Calculated properties

* BaAlGeN₃ in P2₁, monoclinic: DD-RSH-CAM theoretical DD-RSH-CAM band gap 4.65 eV